MACE-MPA-0 (machine-learned potential) gives LaSc3S4 in Pm-3m (+1.5% biaxial strain in the (001) plane, other dimensions held) an elastic strain energy of 5.977 meV atom⁻¹ and a direction-averaged in-plane stress σip (positive for tension) of 3.016 GPa.
r2SCAN+rVV10 with HSE06 band edges predicts that Cc Cu2SiS3(010) on Pm-3m BaSnO3(110) has a hole barrier from the film into the substrate of 2.35 eV and an electron barrier from the substrate into the film of 2.28 eV.
r2SCAN+rVV10 gives Ba₃BPS₇ in Pnma, orthorhombic a per-atom electron population of the occupied Ba(5p) states of 6.0, a mean energy of the filled barium 5p states measured from the valence band edge of -12.10 eV, a per-atom electron population of the occupied B(2p) states of 2.3, a per-atom electron population of the occupied P(3p) states of 2.8, a per-atom electron population of the occupied S(3p) states of 4.9 and a mean energy of the filled sulfur 3p states measured from the valence band edge of -2.12 eV.
DFT (r2SCAN) predicts that brenkite (Ca₂(CO₃)F₂) has an electron effective mass mn* (density of states) of 6.2 m₀, an effective density of states at the conduction band edge at 300 K of 3.9e+20 cm⁻³, an energy separation to the next conduction band of 0.00 eV, a hole eff. mass of 43 m₀, a mdh* of 29 m₀ and an effective density of states in the valence band at 300 K of 3.9e+21 cm⁻³.